Simulation summary

Compound	Symmetry	Theory	Result
Cd4Mg4S5Se3	R3m, #160	PET-OMat-S (machine-learned potential)	conventional cell volume (hexagonal axes) 1248 Å³; number of formula units Z 3
LiMgRbS2	I-4m2, #119	PBEsol	unit cell volume 227.5 Å³; number of formula units Z 2; volume per atom 22.75 Å³
Ag2HgSiTe4	I-42m, #121	r²SCAN+rVV10	volume of the unit cell 495.7 Å³; number of formula units Z 2; volume per atom 30.98 Å³
Bi2LiNaO6	R3, #146	MACE-MPA-0 (machine-learned potential)	unit-cell volume (hexagonal axes) 391.7 Å³; number of formula units Z 3
B1 ClLi	-	r²SCAN	volume of the conventional unit cell (8 atoms) 131.6 Å³
KO2Sc	R-3m, #166	PET-MAD-S 1.6 (machine-learned potential)	cell volume V (hexagonal axes, 12 atoms) 164.2 Å³
Se3TeVW	P3m1, #156	LDA	conventional cell volume 122.1 Å³; number of atoms in the cell 6
AsCu3NNa3	Pmmm, #47	PBE	cell volume 215.8 Å³; number of atoms in the cell 8